First-principles data

| Compound | Symmetry | Case | experimental value | Functional | Result |
|---|---|---|---|---|---|
| ZrRuIrGa | F-43m | - | - | r2SCAN meta-GGA | states at the Fermi level per eV per atom of its element (Zr 4d) 0.010; states at the Fermi level per eV per atom of its element (Ru 4d) 0.071; states at the Fermi level per eV per atom of its element (Ir 5d) 0.049; states at the Fermi level per eV per atom of its element (Ga 4s) 0.00; states at the Fermi level per eV per atom of its element (Ga 4p) 0.005 |
| Zr2Sn3S10 | P-3m1 | - | - | HSE06+D3(BJ) | formation energy -1.12 eV per atom |
| FeOCl | Pmmn | - | band gap 1.9 eV | r2SCAN meta-GGA | computed band gap 1.31 eV |
| NaH2AsO4·H2O | P21/m | negative charge carriers (e⁻) | - | r²SCAN + spin-orbit coupling | Seebeck coefficient at 900 K (doping 1e+18 per cm³) -562 μV/K; Seebeck coefficient at 900 K (doping 1e+19 per cm³) -365 μV/K; Seebeck coefficient at 900 K (doping 1e+20 per cm³) -180 μV/K |